DFT results

orthorhombic BiO7Ti8 in Cmmm was studied in DFT (r2SCAN), where its relative change in cell parameter a (%) for a relative volume change of 1% equals 0.27, its axial strain ε_b (%) at a volume strain of 1% equals 0.35 and its axial strain ε_c (%) at a volume strain of 1% equals 0.38.
Within r2SCAN+rVV10, β-selenium dioxide in Pmc21 is found to have a relative change in cell parameter a (%) for a relative volume change of 1% of 0.13, an axial strain ε_b (%) at a volume strain of 1% of 0.16 and an axial strain ε_c (%) at a volume strain of 1% of 0.71.
tetragonal O6Sc2W in P42/mnm was studied in DFT (r2SCAN), where its relative change in cell parameter a (%) for a relative volume change of 1% equals 0.38 and its axial strain ε_c (%) at a volume strain of 1% equals 0.23.
scheelite-type yttrium orthovanadate in I41/a was studied in DFT (r2SCAN), where its relative change in cell parameter a (%) for a relative volume change of 1% equals 0.29 and its axial strain ε_c (%) at a volume strain of 1% equals 0.42.
Within DFT (r2SCAN), tetragonal Au3BaGe in P4/nmm is found to have a relative change in cell parameter a (%) for a relative volume change of 1% of 0.43 and an axial strain ε_c (%) at a volume strain of 1% of 0.13.
kagome LuSn6V6 was studied in DFT (r2SCAN), where its relative change in cell parameter a (%) for a relative volume change of 1% equals 0.33 and its axial strain ε_c (%) at a volume strain of 1% equals 0.34.
Within DFT (r2SCAN), YPdGa2 in Cmcm is found to have a relative change in cell parameter a (%) for a relative volume change of 1% of 0.23, an axial strain ε_b (%) at a volume strain of 1% of 0.37 and an axial strain ε_c (%) at a volume strain of 1% of 0.41.
Within DFT (r2SCAN), Ti2AlC in R-3m is found to have a relative change in cell parameter a (%) for a relative volume change of 1% of 0.32 and an axial strain ε_c (%) at a volume strain of 1% of 0.37.